[r²SCAN] Hf₂ZnGa [P4/mmm, #123]: mean Hf Bader volume = 16.5 Å³, mean Zn Bader volume = 17.9 Å³, mean Ga Bader volume = 20.4 Å³